Simulation summary

- NNiZn (P4/mmm, #123): DFT (LDA) calculated band gap 0.0 eV